DFT results

## Mg$_2$Pt$_6$B in Fm$\bar{3}$m, cubic, neutral Mg vacancy, 36-site supercell
rev-vdW-DF2 results
density of states within about 0.4 eV of the Fermi energy: 0.574 states/eV per atom

## Sc$_3$IrZn$_3$Ge$_2$ in P$\bar{6}$2m, hexagonal
r2SCAN meta-GGA results
unscreened Drude ħω_p: 3.12 eV
energy of the lowest-lying plasmon: 15.34 eV
solar absorptivity of the opaque material: 48 %
daylight transmittance of a 10 nm film: 30 %
energy width ΔE of the hyperbolic window: 0.00 eV
mean imaginary part of the interband dielectric function from 800 to 2500 nm: 30

## Na$_3$MoF$_6$ in P2$_1$/c, monoclinic
r²SCAN+U results
Curie transition temperature: 0.69 K
magnetic transition temperature (MFA): 0.88 K
Curie-Weiss temperature θ$_{CW}$: 0.88 K
magnon energy bandwidth: 0.22 meV
magnon stiffness: 0.80 meV Å²
magnetic exchange stiffness (A$_{ex}$): 0.01 pJ/m

## C4H12Cl9NW3 in P-3m1
r²SCAN+rVV10 results
average volume per atom: 14.3 Å³ per atom

## Pu$_2$Cl$_8$F in P$\bar{1}$, triclinic
r²SCAN+rVV10 results
6d-projected electron count per Pu site in the occupied bands: 1.5
occupied Pu 6d band centre relative to the VBM: -2.73 eV
5f-projected electron count per Pu site in the occupied bands: 4.8
occupied Pu 5f band centre relative to the VBM: -1.23 eV
3p-projected electron count per Cl site in the occupied bands: 5.2
occupied Cl 3p band centre relative to the VBM: -1.75 eV

## Cs$_2$Se$_2$O$_7$ in P1, triclinic
r2SCAN meta-GGA results
formation energy with respect to competing phases: 10 meV per atom

## indium(III) selenide in Cc, monoclinic, conduction electrons
r²SCAN with spin–orbit coupling results
thermopower S with 1e+18 carriers/cm³ at room temperature: -252 μV/K
thermopower S with 1e+19 carriers/cm³ at room temperature: -94 μV/K
thermopower S with 1e+20 carriers/cm³ at room temperature: -27 μV/K

## La2AlSn2 in Immm
r2SCAN meta-GGA results
total magnetic moment per atom: 0.12 μB per atom

## yttrium borate in Pnma, orthorhombic
r2SCAN meta-GGA results
mean Bader basin volume V$_{Bader}$ of Y: 12.5 Å^3
mean Bader basin volume V$_{Bader}$ of B: 1.5 Å^3
mean Bader basin volume V$_{Bader}$ of O: 15.3 Å^3

## BiScS$_3$(10$\bar{2}$) surface in P2$_1$/m, monoclinic, S (out of ScS) termination above BiS, Sc (out of ScS) and S
r²SCAN+rVV10 results
mean of the two principal surface stresses (tension positive): 0.4 N/m

## Ba2LaAg5Se6 in C2/m
r²SCAN+rVV10 shifted to the HSE06 gap results
computed absorption onset relative to the band gap: 0.30 eV
direct absorption onset at α = 10 μm⁻¹: 2.92 eV
direct-transition absorption coefficient α(589 nm): 0.00 per μm
theoretical maximum power conversion efficiency of a 0.5 μm thick solar cell from direct absorption: 15.1 %

## a-B$_{0.52}$C$_{0.48}$ (2.981 g/cc)
r²SCAN+rVV10 results
remark: a learned potential made the glass; the glass is under strong stress
specific heat capacity in the harmonic approximation at 100 K: 0.105 J/g·K
specific heat capacity in the harmonic approximation at 150 K: 0.271 J/g·K
specific heat capacity in the harmonic approximation at 200 K: 0.474 J/g·K
specific heat capacity in the harmonic approximation at 250 K: 0.682 J/g·K
specific heat capacity in the harmonic approximation at room temperature: 0.879 J/g·K
specific heat capacity in the harmonic approximation at 400 K: 1.21 J/g·K

## β-Y2Si2O7 in C2/m
AFQMC on cohesion (against r²SCAN) results
AFQMC correction to E$_{coh}$: 0.05 eV per atom

## Y$_3$SnCN in P$\bar{3}$m1, trigonal
r2SCAN meta-GGA results
bare plasma frequency ω$_{pl}$: 3.59 eV
Fermi velocity v$_F$ (rms): 5.60 ×10⁵ m/s
ρ$_{0λ}$ product: 26.0 ×10⁻¹⁶ Ω m²
ω$_p$,min: 0.32 eV
largest intraband plasma frequency: 4.39 eV
product of resistivity and electron mean free path along the most favourable axis: 17.4 ×10⁻¹⁶ Ω m²

## Ho$_4$NiGa$_{12}$ in Im$\bar{3}$m, cubic
linear response in r²SCAN results
electron-phonon coupling strength: 0.25

## PbMn$_2$SnO$_8$ in Cmmm, orthorhombic
r²SCAN+U results
conduction-band density-of-states effective mass: 0.40 m₀
effective density of states for electrons at room temperature: 6.4e+18 cm^-3
E(next same-spin CB) − E(lowest CB): 0.60 eV
hole effective mass m$_h$*: 1.9 m₀
valence-band density-of-states effective mass: 1.8 m₀
valence band effective density of states N$_v$ at room temperature: 6.3e+19 cm^-3

## La$_{16}$As$_2$O$_{16}$Te$_3$Se$_2$ in C2/m, monoclinic
r²SCAN+rVV10 results
formation energy: -3.28 eV per atom

## GaAl2PAs2 in Imm2
sX-LDA results
computed electronic band gap: 1.80 eV

## VCr$_2$Ni$_9$ in P4/mmm, tetragonal
r2SCAN meta-GGA results
imaginary dielectric function ε$_2$ (interband only) at 0.5 eV: 113
imaginary dielectric function ε$_2$ (interband only) at 0.75 eV: 66
imaginary dielectric function ε$_2$ (interband only) at 1 eV: 47
imaginary dielectric function ε$_2$ (interband only) at 1.25 eV: 44
imaginary dielectric function ε$_2$ (interband only) at 1.5 eV: 42
imaginary dielectric function ε$_2$ (interband only) at 2 eV: 38

## PdTiO$_4$ in I4$_1$md, tetragonal
r2SCAN meta-GGA results
4d-projected electron count per Pd site in the occupied bands: 7.8
occupied Pd 4d band centre relative to the VBM: -4.07 eV
3d-projected electron count per Ti site in the occupied bands: 1.9
occupied Ti 3d band centre relative to the VBM: -3.86 eV
2p-projected electron count per O site in the occupied bands: 4.8
occupied O 2p band centre relative to the VBM: -3.22 eV

## Y$_3$ScSi$_2$C in Immm, orthorhombic
r2SCAN meta-GGA results
shear elastic modulus: 62.4 GPa
E: 151 GPa
Poisson's ratio ν: 0.21
ρ: 4.08 g/cm3
K: 87.1 GPa
universal anisotropy index A^U: 0.28

## magnesium boron nitride in P4/mmm, tetragonal
DFT (PBEsol) results
minimum optical phonon frequency ω$_{min}$ at the Γ point (imaginary modes negative): 145.3 1/cm
directionally averaged lattice thermal conductivity κ$_L$ at room temperature: 15.90 W m-1 K-1
κ$_{ph}$(300 K) perpendicular to the c axis: 17.91 W m-1 K-1
direction-averaged lattice contribution to the thermal conductivity at room temperature with every element isotopically pure: 16.37 W m-1 K-1

## La$_6$Zn$_5$In in Cmmm, orthorhombic
r2SCAN meta-GGA results
energy width ΔE of the hyperbolic window: 0.00 eV
mean imaginary part of the interband dielectric function from 800 to 2500 nm: 32

## Ba$_5$P$_2$OS in Cmc2$_1$, orthorhombic
r²SCAN+rVV10 results
formation energy: -1.85 eV per atom

## MgMn5Rh6 in Immm
r2SCAN meta-GGA results
ρλ product along the least favorable axis: 41.6 ×10⁻¹⁶ Ω m²

## Mg$_4$Au$_3$Pb in R$\bar{3}$m, rhombohedral
PET-OMAD-S (machine-learned potential) results
remark: without LO-TO splitting
highest-frequency Γ mode without LO–TO splitting: 233 1/cm

## Ba$_2$ZnSc(BO$_3$)$_3$ in P$\bar{1}$, triclinic
r2SCAN meta-GGA results
vibrational contribution to the free energy at 50 K: 88 meV per atom
vibrational contribution to the free energy at 100 K: 87 meV per atom
vibrational contribution to the free energy at 200 K: 77 meV per atom
vibrational contribution to the free energy at 298 K: 61 meV per atom
vibrational contribution to the free energy at 600 K: -21 meV per atom
vibrational contribution to the free energy at 1000 K: -181 meV per atom

## IrBe$_3$ in Pmmn, orthorhombic
DFT (PBEsol) results
total magnetic moment per atom: 0.00 μB per atom

## C49 ZrSi$_2$ (010)/cubic BaSnO$_3$ (100) interface
r²SCAN+rVV10 results
remark: this method failed a lab check: work of separation
work of separation per unit area: 2.68 J m⁻²

## Sr$_2$IrP in Amm2, orthorhombic
r²SCAN+rVV10 results
Sr 4d projected DOS at the Fermi level (states/eV per Sr atom): 0.18
Ir 5d projected DOS at the Fermi level (states/eV per Ir atom): 0.38
P 3p projected DOS at the Fermi level (states/eV per P atom): 0.23

## monolayer Bi$_2$Se$_3$/Ag (100) interface
r²SCAN+rVV10 results
energy per unit area to separate the interface into unrelaxed slabs: 0.822 J m⁻²
interlayer distance: 2.46 Å
contact work function: 4.33 eV
vacuum level with the sheet relative to that without it: 0.225 eV

## FeCoSn4 in I422, (110) surface, ending in half a plane of Sn over Sn and FeCo
r2SCAN meta-GGA results
mean of the two principal surface stresses (tension positive): 2.7 N/m